Calculations on PbSn3Ir (Aem2, no. 39) with DFT (r2SCAN) yield a volume of the unit cell of 484.2 Å³, a number of atoms in the cell of 20 and a volume per atom of 24.21 Å³.
With MACE-MPA-0 (machine-learned potential), we obtain for In5P3Bi2 (I-4m2) a volume of the unit cell of 628.6 Å³ and a number of formula units Z of 2.